Q: What does r2SCAN give for CdSnGeAsP (space group P1, No. 1)?
A: The field gradient Vzz (P) is -3.70 ×10²¹ V/m² and the field gradient's asymmetry (P) is 0.82.

Q: What does HSE06 give for MgCu5 (space group P6/mmm, No. 191)?
A: The bulk modulus is 96 GPa.

Q: What does r2SCAN give for Pd2VO6 (space group P42/mnm)?
A: The Neel temperature is 7.8 K, the mean field temperature is 94 K and the Curie Weiss temperature is -84 K.

Task: estimate the r2SCAN result for the (210) surface of TiRhAs (space group Pnma).
Answer: surface energy 1.43 J/m2

Task: estimate the r2SCAN result for RbTlIn2Cl4 (space group P2/m, No. 10) (+1.2% biaxial strain in the (010) plane).
Answer: lowest optical phonon at the zone centre (negative if imaginary) -60.44 cm⁻¹, mean electronic relative permittivity 3.790 and long-wavelength refractive index (mean over directions) 1.947

Q: What does r2SCAN give for LaNiAl (space group P2_1/c, No. 14)?
A: The permittivity at 633 nm (ε1) is 3.9 and the permittivity at 633 nm (ε2) is 20.

Task: estimate the r2SCAN result for RhCu2Al (space group P4/mmm).
Answer: resistivity from phonons at 300 K (in the basal plane) 8.309 μΩ cm, resistivity from phonons at 300 K (along c) 21.41 μΩ cm, electron-phonon coupling constant λ 0.293 and electrons' mean free path at 300 K 14.95 nm

Q: What does HSE06 give for the V_Ga⁰ defect (6-fold site) in Ba4Ga2O (space group P2_1/m, No. 11) (28-atom cell, from the pure elements) (remark: doubtful: it includes the strain energy of another functional's geometry)?
A: The formation energy is 1.04 eV.

Task: estimate the r2SCAN result for La2GaTe (space group R-3m, No. 166).
Answer: density of states within about 0.2 eV of the Fermi level 0.611 states/eV per atom, mean Fermi velocity 3.672 10⁵ m/s, shear modulus (Hill average) 22.08 GPa, Young's modulus (Hill average) 58.03 GPa, energy relative to the Cmcm structure 65.14 meV/atom and Poisson's ratio (Hill average) 0.314

Q: What does r2SCAN shifted to the HSE06 gap give for LaCu2O4 (space group I4_1/a, No. 88)?
A: The refractive index at 589 nm (across c) is 2.57 and the refractive index at 589 nm (along c) is 3.53.

Q: What does r2SCAN give for RaHgF4 (space group C2/c, No. 15)?
A: The electron mass (at 6° from a) is 0.54 m_e, the electron mass (along b) is 0.61 m_e and the electron mass (at 6° from the normal to the ab plane) is 0.68 m_e.

Q: What does r2SCAN give for the (110) surface of Ag4CuF5 (space group I4/m) (ending in half a plane of Ag over F)?
A: The mean surface energy is 0.60 J/m² and the mean tensile surface stress averaged over directions is 0.2 N/m.

Q: What does r2SCAN give for Y2Th (space group R-3m, No. 166)?
A: The field gradient Vzz (Y) is 1.98 ×10²¹ V/m², the field gradient's asymmetry (Y) is 0.00, the field gradient Vzz (Th) is 11.0 ×10²¹ V/m², the field gradient's asymmetry (Th) is 0.00, the quadrupole coupling size (Th) is 827 MHz and the highest NQR line (Th) is 248 MHz.

Q: What does vdW-DF3-opt2 give for Ru2MnGe (space group Fm-3m) (remark: in its own antiferromagnetic order)?
A: The net magnetic moment is 0.00 μB/atom.

Q: What does r2SCAN+rVV10 give for ErY3S6 (space group R-3) (remark: 4f levels left out)?
A: The calculated band gap is 3.00 eV.

Task: estimate the r2SCAN with HSE06 band edges result for the Nd_Sc defect in Sc2TeO6 (space group P4_2/mnm, No. 136) (remark: 4f levels left out).
Answer: transition level above valence band (+1/0) 0.46 eV, transition level below conduction band (+1/0) 3.89 eV, transition level above valence band (0/-2) 3.50 eV and transition level below conduction band (0/-2) 0.84 eV

Q: What does r2SCAN give for LaF3 (space group P6_3/mmc, No. 194)?
A: The electronic permittivity is 2.76, the ionic permittivity is 13.6, the refractive index is 1.66, the birefringence is 0.009, the reflectance below the gap is 0.062 and the electronic polarisability is 4.86 Å³ per formula unit.
Experiment gives LaF3 (P-3c1) a refractive index of 1.6 (approximate).

Q: What does r2SCAN+rVV10 give for VS3 (space group P2_1/m, No. 11) (at 600 K)?
A: The lattice thermal conductivity within one 100 nm grain (a) is 3.4 W/(m K), the lattice thermal conductivity within one 100 nm grain (b) is 4.8 W/(m K) and the lattice thermal conductivity within one 100 nm grain (c) is 0.51 W/(m K).

Q: What does r2SCAN+rVV10 give for Ca5MnBi2N2 (space group P4/mmm, No. 123)?
A: The volume is 21.8 Å³/atom.

Q: What does r2SCAN+rVV10 shifted to the HSE06 gap give for BaAg2RuBr8 (space group P-1, No. 2)?
A: The calculated onset above band gap is 0.13 eV, the onset of direct absorption at 10 per μm is 1.24 eV, the direct absorption at 589 nm is 9.2 per μm and the efficiency of an ideal solar cell 0.5 μm thick by direct absorption is 28.1 %.

Q: What does r2SCAN give for CrGe2 (space group Pnma, No. 62)?
A: The elastic constant (C44) is 88.1 GPa, the elastic constant (C55) is 81.2 GPa and the elastic constant (C66) is 83.9 GPa.

Task: estimate the PET-OMat-S (machine-learned potential) result for NbWRuCu (space group Pmm2, No. 25).
Answer: volume 15.1 Å³/atom

Task: estimate the r2SCAN+U result for the V_Ni⁰ defect in BiNiO3 (space group P2_1/m, No. 11) (site 2d at 0.5 0 0.5, Ni-rich).
Answer: change of net moment 0.0 μB

Q: What does r2SCAN give for La3Mg2Ag3In (space group Amm2, No. 38)?
A: The superconducting gap is 0.29 meV, the gap spread is 30 %, the London penetration depth is 84 nm, the coherence length is 140 nm, the Sommerfeld coefficient with phonon enhancement is 33 mJ/(K² mol of formula units) and the states of both spins at Fermi level is 0.95 per eV per atom.

Q: What does r2SCAN with HSE06 band edges give for the La_Al defect in Al7BN8 (space group Cm, No. 8) (site 4b at 0.34 0.24 0.17, in the growth that favours it most) (remark: further charges may be stable)?
A: The formation energy with Fermi level at valence band top (charge +1) is 2.08 eV, the formation energy with Fermi level at valence band top (charge 0) is 3.35 eV, the formation energy with Fermi level at valence band top (charge -1) is 7.92 eV, the formation energy with Fermi level at valence band top (charge -2) is 12.92 eV and the formation energy with Fermi level at valence band top (charge -3) is 18.37 eV.

Q: What does r2SCAN give for K8Ba4Y4Se11SI3Br (space group Pm, No. 6)?
A: The density is 4.03 g/cm³, the energy above competing phases is 63 meV/atom and the cohesive energy is 4.12 eV/atom.

Task: estimate the r2SCAN result for SrCuAs (space group P6_3/mmc, No. 194).
Answer: vibrational free energy (50 K) 24 meV/atom, vibrational free energy (100 K) 20 meV/atom, vibrational free energy (200 K) -3 meV/atom, vibrational free energy (298 K) -37 meV/atom, vibrational free energy (600 K) -185 meV/atom and vibrational free energy (1000 K) -441 meV/atom

Task: estimate the PBEsol result for FeCo5Li2 (space group I4/mmm, No. 139).
Answer: volume 10.6 Å³/atom

Q: What does HSE06 give for Fe3PbSn2 (space group P6/mmm, No. 191) (remark: not the ground state; doubtful)?
A: The shear modulus (Hill average) is 42.77 GPa, the Young's modulus (Hill average) is 107.2 GPa, the elastic constant C11 is 145.8 GPa, the elastic constant C12 is 51.47 GPa, the elastic constant C13 is 25.23 GPa and the elastic constant C33 is 158.0 GPa.

Task: estimate the r2SCAN result for AgRhSnS3 (space group Cmcm, No. 63).
Answer: plasma frequency 0.85 eV, rms Fermi velocity 1.95 ×10⁵ m/s, resistivity times mean free path 157 ×10⁻¹⁶ Ω m², lowest plasma frequency 0.73 eV, highest plasma frequency 0.95 eV and resistivity times mean free path along best axis 147 ×10⁻¹⁶ Ω m²

Task: estimate the HISS result for Te substituting for B in zinc-blende BP (space group F-43m) (1 in 27).
Answer: calculated gap between filled and empty levels 0.000 eV

Q: What does r2SCAN give for InV6Se8 (space group P-1)?
A: The formation energy is -0.95 eV/atom.